RbCaSnCl5 [C2/c, no. 15] was studied in r²SCAN+rVV10, where its mean Bader atomic volume of rubidium equals 27.9 Å3, its mean Bader atomic volume of calcium equals 13.4 Å3, its mean Bader atomic volume of tin equals 24.1 Å3 and its mean Bader atomic volume of chlorine equals 34.9 Å3.